DFT results

Compound & Symmetry & Functional & Result \\
\hline
FLiO$_{3}$Se & C2/m, no. 12 & HSE06+D3(BJ) & unit cell volume (24 atoms) 327.4 Å³ \\
CrRbTe$_{2}$ & C2/c, no. 15 & r²SCAN & unit cell volume 613.2 Å³; number of formula units Z 4 \\
AsLuO$_{6}$Pb$_{2}$ & P4/mmm, no. 123 & PBEsol & unit cell volume (10 atoms) 133.7 Å³ \\
Al$_{2}$CoCu & P3m1, no. 156 & PBEsol & unit cell volume 156.1 Å³; number of formula units Z 3 \\
O$_{4}$SiSn & Cmmm, no. 65 & SCAN & unit cell volume (12 atoms) 118.0 Å³ \\
TiAuZnGa & Pmmm & PBEsol & unit cell volume (Z = 1) 61.38 Å³; volume per atom 15.34 Å³ \\
O$_{2}$SnTh$_{2}$ & I4/mmm, no. 139 & r²SCAN & unit cell volume 207.9 Å³; number of atoms in the cell 10 \\
C$_{3}$Hf$_{4}$N & Pm-3m, no. 221 & PBEsol & unit cell volume 96.18 Å³; number of atoms in the cell 8 \\
praseodymium tetraboride (PrB$_{4}$) & P4/mbm, no. 127 & PBEsol & unit cell volume 204.2 Å³; number of formula units Z 4 \\
BaHfN$_{2}$ & P4/nmm, no. 129 & r2SCANh & unit cell volume (Z = 2) 143.0 Å³ \\
CoGeRh$_{2}$Y$_{2}$ & C2/m, no. 12 & BEEF-vdW & unit cell volume 209.4 Å³; number of atoms in the cell 12 \\
GeMg$_{4}$Sn & R-3m, no. 166 & PET-OMAD-S (machine-learned potential) & unit cell volume (hexagonal axes) 422.1 Å³; number of atoms in the cell 18 \\
CuIn$_{4}$ & Im-3m, no. 229 & HSE06 & unit cell volume 246.8 Å³; number of formula units Z 2; volume per atom 24.68 Å³ \\
Co$_{6}$H & P-3m1, no. 164 & r²SCAN & unit cell volume (7 atoms) 67.55 Å³ \\
Cs2SnSb2S6 & P-3 & r2SCAN+rVV10 & unit cell volume (11 atoms) 330.7 Å³ \\
B2 OsTi & Pm-3m, no. 221 & PBE & unit cell volume 29.59 Å³; number of atoms in the cell 2 \\
AlO$_{6}$Ti$_{2}$V & P1, no. 1 & r2SCAN+U & unit cell volume 100.1 Å³; number of formula units Z 1 \\
CoMoNb & Ima2, no. 46 & PET-OMat-S (machine-learned potential) & unit cell volume (Z = 4) 178.0 Å³; volume per atom 14.83 Å³ \\
In$_{2}$Pt$_{6}$SbSn & P-6m2, no. 187 & SevenNet-0 (machine-learned potential) & unit cell volume 196.7 Å³; number of formula units Z 1 \\
Ba$_{2}$O$_{6}$RuSr & I4/m, no. 87 & r²SCAN & unit cell volume 310.2 Å³; number of formula units Z 2 \\
AlBaGaPo$_{4}$ & I222, no. 23 & r2SCAN+rVV10 & unit cell volume (Z = 2) 522.2 Å³ \\
hcp Ag & P63/mmc & SCAN & unit cell volume 34.22 Å³; number of atoms in the cell 2 \\
Br$_{3}$ClCs$_{2}$Hg & Immm, no. 71 & PBEsol & unit cell volume (Z = 2) 522.0 Å³ \\
Hg4 S1 Se1 Te2 & Pm & Stillinger-Weber (force field) & unit cell volume 239.4 Å³; number of atoms in the cell 8 \\
S & C2221 & rev-vdW-DF2 & unit cell volume (8 atoms) 192.2 Å³ \\
PbZrO2Se & P4mm & PET-OMAD-S (machine-learned potential) & unit cell volume 95.70 Å³; number of atoms in the cell 5 \\
As$_{3}$Ga$_{3}$InP & R3m, no. 160 & PET-MAD-S 1.6+D3(BJ) (machine-learned potential) & unit cell volume (hexagonal axes) 556.1 Å³; number of atoms in the cell 24 \\
GeSeSnTe & Pmc2$_{1}$, no. 26 & rVV10 & unit cell volume 237.7 Å³; number of formula units Z 2 \\
BaRu$_{2}$Sb$_{2}$ & I4/mmm, no. 139 & PBE & unit cell volume (10 atoms) 247.8 Å³ \\
Al$_{2}$CuTi & P4mm, no. 99 & r²SCAN & unit cell volume 58.78 Å³; number of atoms in the cell 4 \\
CaLaO$_{6}$SbSr & Pc, no. 7 & r²SCAN & unit cell volume 282.0 Å³; number of formula units Z 2 \\
Ce$_{4}$LiOS$_{6}$ & P6$_{3}$mc, no. 186 & r²SCAN & unit cell volume 502.3 Å³; number of atoms in the cell 24 \\